When the 193Ir Mössbauer spectrum of Y2RuIrGa4 in Amm2 is calculated with r²SCAN, the isomeric shift of iridium referred to Ir metal is 0.53 mm/s.

We ran r²SCAN on the 193Ir Mössbauer parameters of Ba1 Ge4 In2 Ir4 in I-42m and found that its isomeric shift of iridium referred to Ir metal is -0.39 mm/s.